Simulation summary

Al4Co in #12
functional: EAM (force field)
cell volume: 149.9 Å³
number of atoms in the cell: 10
volume per atom: 14.99 Å³

Ag in #166
functional: HISS+SOC
cell volume V (hexagonal axes, 9 atoms): 159.4 Å³

BiCuSeO in #129
functional: GGA-PBE
unit cell volume (8 atoms): 142.3 Å³
volume per atom: 17.79 Å³

GeO2 in #33
functional: r2SCAN+rVV10
unit cell volume (12 atoms): 176.5 Å³
volume per atom: 14.71 Å³

Pt2Mg3 in #164
functional: r²SCAN
unit cell volume (Z = 1): 91.74 Å³

InTe3 in R3m
functional: PET-MAD-S 1.6 (machine-learned potential)
unit cell volume (hexagonal axes, Z = 3): 381.9 Å³

Rb2NiF5 in Cmcm
functional: PBE+U
unit cell volume: 581.1 Å³
number of atoms in the cell: 32

TaNbNi2 in Imma
functional: GGA-PBEsol
conventional cell volume: 225.6 Å³
number of atoms in the cell: 16

Fr2NbSeBr5 in #107
functional: GGA-PBEsol
cell volume V (Z = 2): 624.6 Å³

RuIr2 in #139
functional: PET-MAD-S 1.6 (machine-learned potential)
unit cell volume (Z = 2): 84.27 Å³

Zr2Ni6Al5 in #200
functional: r²SCAN
unit cell volume: 524.9 Å³
number of atoms in the cell: 39

Ti3Sn in #221
functional: rev-vdW-DF2
unit-cell volume: 70.64 Å³
number of atoms in the cell: 4

2H-SnS2 in P-3m1
functional: PBE+D3(BJ)
unit-cell volume (3 atoms): 67.28 Å³

LiGdAg3Ir3(SO4)8 in #5
functional: r²SCAN
volume of the conventional unit cell (Z = 2): 1223 Å³

ordered NaSn0.5Ge0.5Br3 in #146
functional: LDA
volume of the conventional unit cell (hexagonal axes): 864.8 Å³
number of atoms in the cell: 30

cubic GeSe
functional: TPSS
unit cell volume: 174.2 Å³
number of formula units Z: 4

TaNb5N6 in #25
functional: GGA-PBE
conventional cell volume (12 atoms): 130.6 Å³
volume per atom: 10.88 Å³

HPO3 in #4
functional: r2SCAN+D4
unit cell volume: 108.6 Å³
number of atoms in the cell: 10

Pt2CuAl3 in P4/mmm
functional: GGA-PBEsol
conventional cell volume: 83.40 Å³
number of atoms in the cell: 6

Ba4AlSb4 in #137
functional: r2SCAN+rVV10
cell volume V: 712.4 Å³
number of atoms in the cell: 18
volume per atom: 39.58 Å³

ScN in P63/mmc
functional: r²SCAN
volume of the conventional unit cell (8 atoms): 91.20 Å³

Sr4BiAsO in I4mm
functional: r2SCAN+rVV10
conventional cell volume: 412.6 Å³
number of atoms in the cell: 14

Sc2GeSe4 in #227
functional: r2SCAN+rVV10
volume of the conventional unit cell: 1425 Å³
number of formula units Z: 8

CrCu3 in #221
functional: GGA-PBEsol
cell volume: 48.60 Å³
number of formula units Z: 1

CuAlCl4 in #65
functional: PET-OMat-S (machine-learned potential)
remark: doubtful: it relaxed to a cell whose proportions differ from the given one's by over 8%
volume of the unit cell: 276.3 Å³
number of atoms in the cell: 12

LiZn2InSe4 in I-42m
functional: HISS
volume of the unit cell (16 atoms): 385.6 Å³

RbTlS in #194
functional: r2SCAN+rVV10
unit-cell volume (Z = 2): 175.7 Å³

Ti3Fe5Si2 in #127
functional: r²SCAN
volume of the conventional unit cell: 257.8 Å³
number of atoms in the cell: 20

BeGeP2 in #122
functional: GGA-PBEsol
cell volume: 278.2 Å³
number of atoms in the cell: 16

InAuO in #93
functional: MACE-MPA-0 (machine-learned potential)
conventional cell volume (12 atoms): 255.2 Å³
volume per atom: 21.27 Å³

Zr2AuGa in #47
functional: r²SCAN
unit cell volume (4 atoms): 76.50 Å³

MgSnO3 in #160
functional: GGA-PBEsol
volume of the unit cell (hexagonal axes): 176.5 Å³
number of atoms in the cell: 15